First-principles data

C15 PrNi₂ by r2SCAN → volume of the unit cell 386.4 Å³, number of atoms in the cell 24
Ag₃SbO₄ in P4̄3n by HSE06 → unit cell volume 253.6 Å³, number of atoms in the cell 16